First-principles data

monoclinic As₄Ba₂CaGa₂ in C2/m by HSE06 + SOC => undoped electrical conductivity over relaxation time at 300 K 0.00015 ×10¹⁸ per Ω m s, undoped electrical conductivity over relaxation time at 600 K 0.069 ×10¹⁸ per Ω m s, undoped electrical conductivity over relaxation time at 900 K 0.68 ×10¹⁸ per Ω m s
trigonal Mg₂Sb₂Sr in P-3m1 by HSE06 + SOC => undoped electrical conductivity over relaxation time at 600 K 3.8e-05 ×10¹⁸ per Ω m s, undoped electrical conductivity over relaxation time at 900 K 0.0042 ×10¹⁸ per Ω m s